First-principles data

## ordered Mg0.5Hg0.5Se [Pmn21], at a temperature of 300 K
r2SCAN+rVV10 results
frequency below which heat is carried in 100 nm grains (50%): 72 cm-1
frequency below which heat is carried in 100 nm grains (90%): 97 cm-1

## LiBeAs [P4/nmm], at a temperature of 300 K
r2SCAN meta-GGA results
frequency below which heat is carried in 100 nm grains (50%): 110 cm-1
frequency below which heat is carried in 100 nm grains (90%): 178 cm-1

## MgZr2O5 [Cmcm], at 300 K
r2SCAN meta-GGA results
frequency below which heat is carried in 100 nm grains (50%): 91 cm-1
frequency below which heat is carried in 100 nm grains (90%): 299 cm-1

## marcasite-type OsP2 [Pnnm], at 600 K
r2SCAN meta-GGA results
frequency below which heat is carried in 100 nm grains (50%): 118 cm-1
frequency below which heat is carried in 100 nm grains (90%): 325 cm-1

## W3MoTe2Se6 [P-6m2], at a temperature of 600 K
r2SCAN+rVV10 results
frequency below which heat is carried in 100 nm grains (50%): 75 cm-1
frequency below which heat is carried in 100 nm grains (90%): 115 cm-1

## BaYCuSe3 [Cmcm], at a temperature of 300 K
r2SCAN+rVV10 results
frequency below which heat is carried in 100 nm grains (50%): 54 cm-1
frequency below which heat is carried in 100 nm grains (90%): 134 cm-1

## RbDy(SO4)2 [Pnna], at a temperature of 600 K
r2SCAN meta-GGA results
frequency below which heat is carried in 100 nm grains (50%): 49 cm-1
frequency below which heat is carried in 100 nm grains (90%): 165 cm-1

## MgSbAsO6 [P-31c], at a temperature of 600 K
r2SCAN meta-GGA results
frequency below which heat is carried in 100 nm grains (50%): 114 cm-1
frequency below which heat is carried in 100 nm grains (90%): 332 cm-1

## ordered Zr0.5Ti0.5O2 [P2/c], at a temperature of 300 K
r2SCAN meta-GGA results
frequency below which heat is carried in 100 nm grains (50%): 128 cm-1
frequency below which heat is carried in 100 nm grains (90%): 373 cm-1

## BaYCuS3 [Cmcm], at a temperature of 600 K
r2SCAN meta-GGA results
frequency below which heat is carried in 100 nm grains (50%): 66 cm-1
frequency below which heat is carried in 100 nm grains (90%): 155 cm-1

## YCuZrS4 [Imma], at 300 K
r2SCAN meta-GGA results
frequency below which heat is carried in 100 nm grains (50%): 50 cm-1
frequency below which heat is carried in 100 nm grains (90%): 177 cm-1

## BaIBr [Pnma], at a temperature of 300 K
r2SCAN+rVV10 results
frequency below which heat is carried in 100 nm grains (50%): 41 cm-1
frequency below which heat is carried in 100 nm grains (90%): 85 cm-1